Simulation summary

When W₂PtAl₅ in P4/mmm is calculated with PBE, the conventional cell volume (8 atoms) is 122.7 Å³.

When Pd₃Pt in I4/mmm is calculated with LDA, the unit cell volume is 114.5 Å³ and the number of formula units Z is 2.

When Ag₂CdPbO₄ in P2/m is calculated with WC, the volume of the unit cell (8 atoms) is 109.7 Å³ and the volume per atom is 13.72 Å³.

We ran r2SCAN+D3(BJ) on Li₂BiSbS₄ in P2/m and found that its volume of the unit cell (8 atoms) is 163.6 Å³.

We ran r2SCAN on Y₂₀Si₁₁Sb in Amm2 and found that its volume of the unit cell is 1600 Å³ and its number of formula units Z is 2.

We ran r2SCAN on silinaite (NaLiSi₂O₅·2H₂O) and found that its volume of the unit cell is 593.4 Å³ and its number of formula units Z is 4.

When ZrTiTe₆ in Pm is calculated with r2SCAN+rVV10, the unit cell volume is 227.4 Å³ and the number of formula units Z is 1.

We ran r2SCAN on Lu₄Mn in P-3m1 and found that its unit cell volume is 132.4 Å³ and its number of formula units Z is 1.

We ran LDA on PtAu in Pmmn and found that its unit-cell volume (Z = 2) is 62.88 Å³ and its volume per atom is 15.72 Å³.

When Li₂GaF₅ in P4/mmm is calculated with PBEsol, the unit cell volume is 108.8 Å³ and the number of atoms in the cell is 8.

We ran PET-MAD-S 1.6 (machine-learned potential) on LaAgZnAl2 in I-4m2 and found that its unit cell volume (10 atoms) is 204.8 Å³.

When V₉Cu in Cmmm is calculated with PBEsol, the unit cell volume is 255.1 Å³ and the number of atoms in the cell is 20.

We ran SG4 on Sc4CSe2S in Cmmm and found that its volume of the unit cell is 277.7 Å³ and its number of atoms in the cell is 16.

We ran HSE06 on Li2SrCaF6 in R3 and found that its cell volume V (hexagonal axes) is 355.2 Å³ and its number of formula units Z is 3.

We ran PBE on Rh₃Cu₃Ni₂ in R-3m and found that its unit cell volume (hexagonal axes, Z = 3) is 309.1 Å³.

We ran r2SCAN+SOC on Ti4Nb3Pt2 in P-3m1 and found that its unit cell volume is 145.5 Å³, its number of formula units Z is 1 and its volume per atom is 16.17 Å³.

We ran PBE+D3(BJ) on In9Al2GaTe3Se9 in P31m and found that its unit cell volume (24 atoms) is 698.3 Å³ and its volume per atom is 29.10 Å³.

We ran HSE06 on ordered KHf₀.₅Zr₀.₅O₃ in Cm and found that its unit cell volume is 287.1 Å³, its number of atoms in the cell is 20 and its volume per atom is 14.36 Å³.

We ran vdW-DF-cx on ordered Sn₀.₅Si₀.₅O₂ in P2₁/c and found that its unit cell volume is 121.1 Å³ and its number of atoms in the cell is 12.

We ran MS2 on Ge4Si3C in P3m1 and found that its unit cell volume is 153.2 Å³ and its number of atoms in the cell is 8.

When WSe3 in Immm is calculated with r2SCAN+rVV10, the volume of the unit cell is 492.5 Å³, the number of formula units Z is 4 and the volume per atom is 30.78 Å³.

We ran optB88-vdW on BaMgPb in P4/nmm and found that its volume of the conventional unit cell (Z = 2) is 204.6 Å³.

We ran r2SCAN on AgAuSn₂ in P-3m1 and found that its unit cell volume (4 atoms) is 92.72 Å³ and its volume per atom is 23.18 Å³.

We ran r2SCAN+U on MnHfO₃ in Pnma and found that its cell volume is 235.2 Å³ and its number of formula units Z is 4.